Computed values

Task: estimate the r2SCAN result for Au$_3$CaLa$_2$ (P4/mmm, No. 123).
Answer: states at Fermi level with spin-orbit coupling 0.66 per eV per atom

Q: What does r2SCAN give for Al$_{10}$Fe$_2$Yb (Cmcm, No. 63)?
A: The states at Fermi level with spin-orbit coupling is 0.54 per eV per atom.

Q: What does r2SCAN give for Ir$_2$NbNi$_4$Ta (Amm2, No. 38)?
A: The states at Fermi level with spin-orbit coupling is 0.31 per eV per atom and the cohesive energy with spin-orbit coupling is 6.07 eV/atom.

Q: What does r2SCAN give for SrPtP2 (Cmcm)?
A: The states at Fermi level with spin-orbit coupling is 0.21 per eV per atom.

Q: What does r2SCAN give for Fe$_3$Pt$_{12}$Rh (P4/mmm, No. 123)?
A: The states at Fermi level with spin-orbit coupling is 0.93 per eV per atom and the cohesive energy with spin-orbit coupling is 5.26 eV/atom.

Q: What does r2SCAN give for Mg$_6$NiSn (P4$_2$cm, No. 101)?
A: The states at Fermi level with spin-orbit coupling is 0.25 per eV per atom.

Q: What does r2SCAN give for TaPdAu4 (C2/m)?
A: The states at Fermi level with spin-orbit coupling is 0.49 per eV per atom.

Task: estimate the r2SCAN result for Al$_4$Hf$_3$Pt$_2$ (C2/m, No. 12).
Answer: states at Fermi level with spin-orbit coupling 0.50 per eV per atom and cohesive energy with spin-orbit coupling 5.58 eV/atom

Q: What does r2SCAN give for CaGa$_6$Ir$_4$ (I$\bar{4}$2m, No. 121)?
A: The states at Fermi level with spin-orbit coupling is 0.57 per eV per atom.

Q: What does r²SCAN+rVV10 give for Ac$_3$La$_2$N$_4$ (P$\bar{3}$m1, No. 164)?
A: The states at Fermi level with spin-orbit coupling is 0.25 per eV per atom.

Task: estimate the r2SCAN result for CoCrIr$_2$ (Amm2, No. 38).
Answer: states at Fermi level with spin-orbit coupling 0.76 per eV per atom and cohesive energy with spin-orbit coupling 5.35 eV/atom

Task: estimate the r2SCAN result for MnMoPt$_2$ (P4/mmm, No. 123).
Answer: states at Fermi level with spin-orbit coupling 0.40 per eV per atom

Q: What does r2SCAN give for AuGe$_3$Pt$_4$Y$_2$ (P$\bar{4}$m2, No. 115)?
A: The states at Fermi level with spin-orbit coupling is 0.51 per eV per atom.

Q: What does r2SCAN give for Al$_2$Au$_3$Cu$_3$ (Immm, No. 71)?
A: The states at Fermi level with spin-orbit coupling is 0.29 per eV per atom.

Task: estimate the r2SCAN result for TiTaMn2 (Fm-3m).
Answer: states at Fermi level with spin-orbit coupling 0.49 per eV per atom and cohesive energy with spin-orbit coupling 4.79 eV/atom

Task: estimate the r²SCAN+rVV10 result for Sc6SnSb5 (C2/m).
Answer: states at Fermi level with spin-orbit coupling 0.22 per eV per atom